DFT results

Compound	Space group	Theory	Result
I₃NaO₈	P4̄, tetragonal	SevenNet-0 (machine-learned potential)	unit-cell volume (Z = 2) 416.2 Å³; volume per atom 17.34 Å³
AsGePPbSn	P1, triclinic	r2SCAN+rVV10	unit cell volume 131.6 Å³; number of formula units Z 1
HfN₅NbTi₂Zr	Imm2, orthorhombic	PET-OMAD-S (machine-learned potential)	unit cell volume (20 atoms) 210.3 Å³
Ni4Pd	R-3m	r2SCAN+rVV10	cell volume (hexagonal axes) 171.9 Å³; number of formula units Z 3; volume per atom 11.46 Å³